First-principles data

- orthorhombic YbMnGe [Pnma]: r²SCAN shear modulus 47.7 GPa, Young's modulus 115 GPa, Poisson ratio 0.21, density 8.31 g/cm³, hydrostatic bulk modulus 65.8 GPa, universal anisotropy index 0.43
- orthorhombic Li4TiO4 [Cmcm]: r²SCAN shear modulus 46 GPa, Young's modulus 117 GPa
- tetragonal Mg2Cd3SiO4(PO4)2 [I41/acd]: r²SCAN+rVV10 shear modulus 65 GPa, Young's modulus 171 GPa
- monoclinic Na2Mn2(C2O4)3·2H2O [P21/c]: r²SCAN+U+rVV10 shear modulus 11.6 GPa, Young's modulus 31.0 GPa, Poisson ratio 0.34, density 2.36 g/cm³, hydrostatic bulk modulus 25.0 GPa, universal anisotropy index 2.7
- LaPdGeN [P4/nmm]: r²SCAN shear modulus 50.6 GPa, Young's modulus 134 GPa, Poisson ratio 0.33, density 7.85 g/cm³, hydrostatic bulk modulus 125 GPa, universal anisotropy index 0.69
- trigonal Ni2Ga2Si [P-3m1]: r²SCAN shear modulus 82 GPa, Young's modulus 210 GPa
- tetragonal CaCu9Ga4 [I4/mcm]: r²SCAN shear modulus 26 GPa, Young's modulus 73 GPa
- karrooite (MgTi2O5) [Cmcm]: r²SCAN shear modulus 79.3 GPa, Young's modulus 207 GPa, Poisson ratio 0.31, density 3.66 g/cm³, hydrostatic bulk modulus 176 GPa, universal anisotropy index 0.25 [measured: Young's modulus = 250 GPa (298 K), density = 3.66 g/cm³ (theoretical full density), bulk modulus = 158 GPa (karrooite (pseudobrookite type), disordered cations, K' fixed at 4, high-pressure X-ray diffraction)]
- orthorhombic WMo5 [Cmmm]: r²SCAN shear modulus 133 GPa, Young's modulus 345 GPa, Poisson ratio 0.30, density 11.7 g/cm³, hydrostatic bulk modulus 281 GPa, universal anisotropy index 0.19
- tetragonal BiThTe [P4/nmm]: r²SCAN+rVV10 shear modulus 31.7 GPa, Young's modulus 83.1 GPa, Poisson ratio 0.31, density 10.1 g/cm³, hydrostatic bulk modulus 72.8 GPa, universal anisotropy index 1.0
- tetragonal Y5ZnIn4 [P4/mmm]: r²SCAN shear modulus 30.5 GPa, Young's modulus 78.8 GPa, Poisson ratio 0.29, density 6.27 g/cm³, hydrostatic bulk modulus 63.1 GPa, universal anisotropy index 2.4
- hexagonal MgIrB [P6222]: r²SCAN+rVV10 shear modulus 81 GPa, Young's modulus 213 GPa
- tetragonal VW5Mo2 [I4/mmm]: r²SCAN shear modulus 140 GPa, Young's modulus 362 GPa, Poisson ratio 0.30, density 15.6 g/cm³, hydrostatic bulk modulus 296 GPa, universal anisotropy index 0.11
- AgAsP2Se6 [R-3]: r²SCAN+rVV10 shear modulus 10.0 GPa, Young's modulus 26.7 GPa, Poisson ratio 0.33, density 4.90 g/cm³, hydrostatic bulk modulus 22.0 GPa, universal anisotropy index 4.6
- HfTaFe2 [Fm-3m]: r²SCAN shear modulus 74.5 GPa, Young's modulus 197 GPa, Poisson ratio 0.32, density 13.1 g/cm³, hydrostatic bulk modulus 185 GPa, universal anisotropy index 0.44
- tetragonal LiZn2GaSe4 [I-42m]: r²SCAN+rVV10 shear modulus 25 GPa, Young's modulus 64 GPa
- hexagonal CaLaPd6 [P-6m2]: r²SCAN shear modulus 32.3 GPa, Young's modulus 88.0 GPa, Poisson ratio 0.36, density 9.40 g/cm³, hydrostatic bulk modulus 106 GPa, universal anisotropy index 0.13
- orthorhombic Cu3ScO6 [Cmmm]: r²SCAN+U shear modulus 79 GPa, Young's modulus 208 GPa
- ScNiRh4Ga2 [P4/mmm]: r²SCAN shear modulus 86.1 GPa, Young's modulus 226 GPa, Poisson ratio 0.31, density 9.81 g/cm³, hydrostatic bulk modulus 199 GPa, universal anisotropy index 0.11
- orthorhombic Zn2NI [Pnma]: r²SCAN shear modulus 25 GPa, Young's modulus 65 GPa
- monoclinic AgIn(SeO4)2 [C2/m]: r²SCAN shear modulus 20.5 GPa, Young's modulus 52.4 GPa, Poisson ratio 0.28, density 4.82 g/cm³, hydrostatic bulk modulus 28.6 GPa, universal anisotropy index 2.1
- tungstenite (WS2) [P63/mmc]: r²SCAN+rVV10 shear modulus 43.1 GPa, Young's modulus 105 GPa, Poisson ratio 0.21, density 7.58 g/cm³, hydrostatic bulk modulus 41.0 GPa, universal anisotropy index 6.3 [measured: density = 7.725 g/cm³ (single crystal, X-ray density, X-ray diffraction), bulk modulus = 61 GPa; WS2 (P63/mmc): Young's modulus = 302.4 GPa (monolayer)]
- AgSn2GeTe4 [P2/m]: r²SCAN+rVV10 shear modulus 27.0 GPa, Young's modulus 69.6 GPa, Poisson ratio 0.29, density 6.89 g/cm³, hydrostatic bulk modulus 54.7 GPa, universal anisotropy index 1.5
- orthorhombic Cu2ZnF6 [Pnnm]: r²SCAN shear modulus 27.2 GPa, Young's modulus 70.7 GPa, Poisson ratio 0.30, density 4.72 g/cm³, hydrostatic bulk modulus 51.8 GPa, universal anisotropy index 1.0
- AgCuVO4 [Pnma]: r²SCAN shear modulus 33.0 GPa, Young's modulus 88.8 GPa, Poisson ratio 0.35, density 5.70 g/cm³, hydrostatic bulk modulus 96.7 GPa, universal anisotropy index 0.51
- orthorhombic GdFeO3: r²SCAN shear modulus 85 GPa, Young's modulus 221 GPa
- Cu2TcBr6 [R-3]: r²SCAN shear modulus 8 GPa, Young's modulus 19 GPa
- hexagonal La3FeAlS7 [P63]: r²SCAN shear modulus 26.3 GPa, Young's modulus 68.9 GPa, Poisson ratio 0.31, density 4.39 g/cm³, hydrostatic bulk modulus 58.8 GPa, universal anisotropy index 0.67
- monoclinic BaAs2P [C2]: r²SCAN+rVV10 shear modulus 27 GPa, Young's modulus 67 GPa
- tetragonal Y2VPt9 [P4/mmm]: r²SCAN shear modulus 84.1 GPa, Young's modulus 222 GPa, Poisson ratio 0.32, density 16.8 g/cm³, hydrostatic bulk modulus 203 GPa, universal anisotropy index 0.29
- rhombohedral Th2SbTe [R-3m]: r²SCAN shear modulus 26 GPa, Young's modulus 71 GPa
- rhombohedral Li8MnO6 [R-3]: r²SCAN shear modulus 76 GPa, Young's modulus 185 GPa